DFT results

r2SCAN+rVV10 run on melt-quenched amorphous (TiO2)0.936(Al2O3)0.064 (remark: a learned potential made the glass) finished: S_vib(300 K) = 1.98 k_B per atom, zero point energy E_ZP = 76.5 meV per atom